We ran r2SCAN+rVV10 on NHS<sub>2</sub>O<sub>4</sub>Cl<sub>2</sub> (P2<sub>1</sub>/c, no. 14) and found that its electric field gradient V<sub>zz</sub> at N is -11.0 ×10²¹ V/m², its (V<sub>xx</sub> − V<sub>yy</sub>)/V<sub>zz</sub> at the N site is 0.45, its N NQCC (absolute value) is 5.45 MHz, its highest ν<sub>NQR</sub>(N) is 4.70 MHz, its electric field gradient V<sub>zz</sub> at H is 2.97 ×10²¹ V/m² and its (V<sub>xx</sub> − V<sub>yy</sub>)/V<sub>zz</sub> at the H site is 0.22.